Calculated properties

Calculations on Zn4AuHf (F-43m) with PET-MAD-S 1.6 (machine-learned potential) yield a unit-cell volume (Z = 4) of 373.2 Å³.